First-principles data

- WMo3 (space group P4/mmm): PET-OMat-S (machine-learned potential) volume per atom 15.9 Å³/atom